r²SCAN gives YRu₂Ga₃ in Cmcm an Y 4d PDOS at E_F (states/eV/Y atom) of 0.50, a Ru 4d PDOS at E_F (states/eV/Ru atom) of 0.90, a Ga 4s PDOS at E_F (states/eV/Ga atom) of 0.023 and a Ga 4p PDOS at E_F (states/eV/Ga atom) of 0.23.
r²SCAN + spin-orbit coupling predicts that n-type carriers in AgSbS in Pnma (remark: The undoped crystal's own electrons and holes change the coefficient by 10 μV/K or more up to 10¹⁸ per cm³ at 300 K, up to 10¹⁹ at 600 K and up to 10²⁰ at 900 K, and the second set's often at heavier doping and lower temperature too. Those values hang on the gap, and on giving electrons and holes the same relaxation time. r2SCAN usually makes a gap too narrow) has an absolute Seebeck coefficient S(T = 300 K) at doping level N = 1e+18 cm⁻³ of -507 μV/K, an absolute Seebeck coefficient S(T = 300 K) at doping level N = 1e+19 cm⁻³ of -328 μV/K, an absolute Seebeck coefficient S(T = 300 K) at doping level N = 1e+20 cm⁻³ of -136 μV/K and an absolute Seebeck coefficient S(T = 300 K) at doping level N = 1e+21 cm⁻³ of -24 μV/K.
r²SCAN predicts that Mn4Co3Ni in I4/mmm has an average interband contribution to Im(ε) in the 800–2500 nm range of 22.
r²SCAN gives KNa₄GaO₄ in Pbca an electric field gradient V_zz at K of -3.35 ×10²¹ V/m², a η of the EFG at K of 0.96, an absolute value of eQV_zz/h at the potassium nucleus of 4.89 MHz, a highest ν_NQR(K) of 2.80 MHz, an electric field gradient V_zz at Ga of -1.60 ×10²¹ V/m² and a η of the EFG at Ga of 0.32.
HSE predicts that the (101̄) surface of Sr₂TmSbO₆ in P2₁/c (O termination above O and O, from the bulk band edges) (remark: 4f levels left out) has a surface EA of 1.52 eV.
r²SCAN gives the (100) surface of SrPt₂CuGa in I4̄m2 (4.2 Å film) an E_surf of 1.10 J/m².
r²SCAN+rVV10 gives Ca₂InBi₅ in Cmmm an interband ε_2 at 3 eV of 9.0 and an interband ε_2 at 5 eV of 5.3.
r²SCAN+U+rVV10 predicts that Fe(NH₃)₃F₃ in P2₁/c has a separation of the two highest valence bands in the VBM spin channel of 0.04 eV.
r²SCAN+rVV10 predicts that CuMnOSe in P1 has a volume per atom of 15.8 Å³ per atom.
r²SCAN gives La₂IrAgC in P4/mmm a La 5d PDOS at E_F (states/eV/La atom) of 0.46, a La 4f PDOS at E_F (states/eV/La atom) of 0.061, an Ir 5d PDOS at E_F (states/eV/Ir atom) of 0.23, an Ag 4d PDOS at E_F (states/eV/Ag atom) of 0.033 and a C 2p PDOS at E_F (states/eV/C atom) of 0.071.
r²SCAN gives LiMo₄N₅ in R3m a formation energy of -0.61 eV atom⁻¹.
r²SCAN predicts that the (110) surface of pyrite-type zinc diselenide (Se termination above Zn₂Se₂, from the bulk band edges) has a surface EA of 4.05 eV.
r²SCAN predicts that TlNi₃S₃ in R3̄ has a mass density of 6.04 g/cc, an energy above the convex hull of competing phases of 57 meV atom⁻¹, an energy of cohesion of 3.97 eV atom⁻¹ and a N(E_F) of 0.62 per eV per atom.
r²SCAN gives SrMg₁₁Zn in C2/m an interband ε_2 at 3 eV of 4.2 and an interband ε_2 at 5 eV of 0.99.
r²SCAN+rVV10 gives C₆H₁₄MgN₈O₁₄ in P1̄ a formation energy of -0.56 eV atom⁻¹.
r²SCAN+U gives Sr4CoO6 in R-3c a mean Sr Bader volume of 16.4 Å³, a mean Co Bader volume of 7.1 Å³ and a mean O Bader volume of 14.0 Å³.
GAM predicts that In₃GaN₂As₂ in Cm (+0.5% biaxial strain in the (010) plane) has an E_strain of 0.443 meV atom⁻¹ and a mean in-plane stress σ_∥ (positive = tensile) of 0.751 GPa.
r²SCAN+rVV10 predicts that chalcopyrite-type zinc tin antimonide has an a-axis thermal pressure coefficient at room temperature of 1.0 MPa/K, a compressive thermal stress along b per unit temperature rise in a fixed cell at room temperature of 1.0 MPa/K and a temperature derivative of thermal pressure in the c direction at room temperature of 0.99 MPa/K.
r²SCAN predicts that Cu₂CdGeSe₂S₂ in Pmn2₁ has a mass density of 5.18 g/cc, an energy above the convex hull of competing phases of 18 meV atom⁻¹ and an energy of cohesion of 3.42 eV atom⁻¹.
r²SCAN+U gives Mn(VO)₂(PO₄)₂·4H₂O in I4/m an electric field gradient V_zz at Mn of 3.28 ×10²¹ V/m², a η of the EFG at Mn of 0.00, an absolute value of eQV_zz/h at the manganese nucleus of 26.1 MHz, a highest ν_NQR(Mn) of 7.84 MHz, an electric field gradient V_zz at V of 10.8 ×10²¹ V/m² and a η of the EFG at V of 0.00.
r²SCAN predicts that BaRuTaO₆ in P312 has an energy above the hull (EAH) of 47 meV atom⁻¹, an energy of cohesion of 6.13 eV atom⁻¹, a mass density of 6.19 g/cc and a SOC-corrected formation energy of -2.427 eV atom⁻¹.
r²SCAN gives the (001) surface of Sc2IrPt in P4/mmm (ending in Pt over Sc) a work function of 4.95 eV.
r²SCAN shifted to the HSE06 gap + spin-orbit coupling gives Bi2O2IBr in P4mm a computed absorption edge offset above E_g of 0.54 eV, a lowest photon energy with direct absorption coefficient α_dir ≥ 10 μm⁻¹ of 2.97 eV, an α_direct at λ = 589 nm of 0.00 per μm and a limiting efficiency of a 0.5-micrometre-thick solar cell based on the direct absorption spectrum of 11.4 %.
r²SCAN gives ScCrS₃ in R3̄ a F_vib(50 K) of 44 meV atom⁻¹, a F_vib(100 K) of 42 meV atom⁻¹, a F_vib(200 K) of 31 meV atom⁻¹, a F_vib(298 K) of 9 meV atom⁻¹, a F_vib(600 K) of -97 meV atom⁻¹ and a F_vib(1000 K) of -296 meV atom⁻¹.